DFT results

Task: estimate the r²SCAN result for MoAgZn2 [P4/mmm].
Answer: energy above the convex hull 92 meV atom⁻¹, E_coh 2.82 eV/atom, electronic DOS g(EF) 0.30 per eV per atom, bare electronic specific heat coefficient γ 2.80 mJ/(mol K²) and ρ_calc 9.28 g/cm^3

Experimentally, CdCl2 (R-3m) has a heat capacity of 74.7 J/(mol K) (hexagonal).
Q: What does r²SCAN+rVV10 give for rhombohedral cadmium dichloride (CdCl2) [R-3m]?
A: The molar heat capacity at constant volume at 50 K is 25.8 J/(mol K), the molar heat capacity at constant volume at 100 K is 50.7 J/(mol K), the molar heat capacity at constant volume at 200 K is 66.9 J/(mol K), the molar heat capacity at constant volume at 298 K is 71.1 J/(mol K), the molar heat capacity at constant volume at 600 K is 73.8 J/(mol K) and the molar heat capacity at constant volume at 1000 K is 74.4 J/(mol K).

Q: What does r²SCAN give for orthorhombic GaKNa2O3 [Pnma]?
A: The molar heat capacity at constant volume at 50 K is 30.8 J/(mol K), the molar heat capacity at constant volume at 100 K is 78.4 J/(mol K), the molar heat capacity at constant volume at 200 K is 127.4 J/(mol K), the molar heat capacity at constant volume at 298 K is 147.7 J/(mol K), the molar heat capacity at constant volume at 600 K is 166.6 J/(mol K) and the molar heat capacity at constant volume at 1000 K is 171.5 J/(mol K).

Q: What does r²SCAN, harmonic give for orthorhombic O6Sn2Zr [Cmmm]?
A: The ω_upper/ω_lower of the lowest phonon gap (r2SCAN, 1 if none) is 1, the zero-point vibrational energy (ZPVE) from the r2SCAN meta-GGA is 69.3 meV atom⁻¹ and the r2SCAN vibrational entropy at 298 K is 162.0 J/(mol K).